monoclinic Cu5AlSi [P21/m, monoclinic]
functional: DFT-r2SCAN
unit cell volume (14 atoms): 167.3 Å³

trigonal Mo2CrNbN4 [P-3m1, trigonal]
functional: DFT-HSE06
cell volume: 76.84 Å³
number of atoms in the cell: 8
volume per atom: 9.606 Å³

hexagonal MnSe [P63/mmc, hexagonal]
functional: PET-OMat-S (machine-learned potential)
remark: not the ground state
volume of the conventional unit cell (4 atoms): 76.49 Å³

rhombohedral Rb2ZnPu3O12 [R-3m, rhombohedral]
functional: DFT-r2SCAN
conventional cell volume (hexagonal axes): 914.2 Å³
number of atoms in the cell: 54

hexagonal CaCuP [P63/mmc, hexagonal]
functional: PBE0
cell volume V (6 atoms): 111.2 Å³

rhombohedral ScYO2 [R-3m, rhombohedral]
functional: MACE-MPA-0 (machine-learned potential)
volume of the unit cell (hexagonal axes): 193.2 Å³
number of atoms in the cell: 12

Li2GaGe [P-3m1]
functional: DFT-PBEsol
cell volume V (8 atoms): 130.2 Å³
volume per atom: 16.28 Å³

rhombohedral CdGa4Bi4S [R3m, rhombohedral]
functional: r²SCAN+rVV10
cell volume V (hexagonal axes): 906.6 Å³
number of formula units Z: 3

tetragonal HfOSe [P4/nmm, tetragonal]
functional: DFT-r2SCAN
unit-cell volume (6 atoms): 87.90 Å³

Ba2SnTiO6 [P4/mmm]
functional: MACE-MPA-0 (machine-learned potential)
unit-cell volume (10 atoms): 138.4 Å³

orthorhombic Ba3Fe2O7 [Cmcm, orthorhombic]
functional: r²SCAN+U
volume of the conventional unit cell (Z = 4): 669.6 Å³

orthorhombic Na8Ag2Hg2S7 [Fmm2, orthorhombic]
functional: DFT-r2SCAN
unit-cell volume: 1761 Å³
number of formula units Z: 4

CsCl-type UAs
functional: DFT-PBEsol
volume of the unit cell (Z = 1): 40.99 Å³

hexagonal GaP [P-6m2, hexagonal]
functional: DFT-PBE
unit cell volume (2 atoms): 36.28 Å³
volume per atom: 18.14 Å³

rhombohedral ScAlO3 [R3c, rhombohedral]
functional: DFT (LDA)
cell volume V (hexagonal axes, Z = 6): 284.6 Å³
volume per atom: 9.488 Å³

hexagonal HfCrAs [P-62m, hexagonal]
functional: DFT-PBEsol
volume of the conventional unit cell (Z = 3): 135.4 Å³

monoclinic Rb2Hf3O6(O2) [C2/m, monoclinic]
functional: DFT-HSE06
unit cell volume (Z = 4): 916.8 Å³

tetragonal RuB [I41md, tetragonal]
functional: PET-OMAD-S (machine-learned potential)
unit cell volume: 79.68 Å³
number of formula units Z: 4
volume per atom: 9.960 Å³

cubic Ba2AgSb [Fm-3m, cubic]
functional: DFT (LDA)
cell volume V: 527.8 Å³
number of atoms in the cell: 16
volume per atom: 32.99 Å³

BaSrAg2P2 [P-3m1]
functional: DFT-PBEsol
conventional cell volume (6 atoms): 142.4 Å³

monoclinic LaSbS2Br2 [P21/c, monoclinic]
functional: B3LYP
remark: it relaxed far from the starting structure
unit cell volume: 1680 Å³
number of atoms in the cell: 48

tetragonal Y2PS [P4/mmm, tetragonal]
functional: DFT-PBEsol
conventional cell volume: 84.61 Å³
number of formula units Z: 1

Cs2SnI6 [Fm-3m]
functional: PET-OMAD-S+D3(BJ) (machine-learned potential)
unit cell volume: 1407 Å³
number of formula units Z: 4

monoclinic Sr2Nb2O7 [C2/m, monoclinic]
functional: r²SCAN+D3(BJ)
volume of the conventional unit cell (22 atoms): 388.8 Å³
volume per atom: 17.67 Å³

monoclinic Li2MnF5 [C2/m, monoclinic]
functional: r²SCAN+U
unit cell volume: 176.0 Å³
number of formula units Z: 2
volume per atom: 11.00 Å³

Co3O4 [Fd-3m]
functional: r²SCAN+U+rVV10
volume of the conventional unit cell: 524.2 Å³
number of atoms in the cell: 56

hexagonal YAgSi [P-6m2, hexagonal]
functional: DFT-r2SCAN
unit cell volume: 61.80 Å³
number of formula units Z: 1
volume per atom: 20.60 Å³

triclinic C14H12IN3O6 [P-1, triclinic]
functional: r²SCAN+rVV10
conventional cell volume (Z = 2): 761.8 Å³

purple plague (Al2Au) [Fm-3m, cubic]
functional: EAM (force field)
volume of the unit cell (12 atoms): 238.4 Å³

hexagonal KVSe2 [P63/mmc, hexagonal]
functional: SG4
cell volume V (Z = 2): 165.2 Å³
volume per atom: 20.65 Å³

orthorhombic Y2W3O12
functional: DFT-r2SCAN
volume of the conventional unit cell (68 atoms): 1434 Å³
volume per atom: 21.09 Å³

monoclinic RbBSe3 [P21/c, monoclinic]
functional: DFT-r2SCAN
unit-cell volume (20 atoms): 554.2 Å³